Simulation summary

## ZnInAsTe in R3m, rhombohedral, hole transport
HSE06+SOC results
largest ratio of power factor to scattering time at 900 K with a thermopower of at least 100 μV/K in magnitude: 35 ×10¹⁰ W/(m K² s)

## LaTeF in P63/mmc, holes
r2SCAN+SOC results
remark: The undoped crystal's own electrons and holes change the coefficient by 10 μV/K or more up to 10¹⁸ per cm³ at 900 K, and the second set's often at heavier doping and lower temperature too. Those values hang on the gap, and on giving electrons and holes the same relaxation time. r2SCAN usually makes a gap too narrow. HSE06 gives these bands a gap of 1.36 eV
maximum S²σ/τ at 300 K: 4.0 ×10¹⁰ W/(m K² s)
maximum S²σ/τ at 600 K: 14 ×10¹⁰ W/(m K² s)
maximum S²σ/τ at 900 K: 29 ×10¹⁰ W/(m K² s)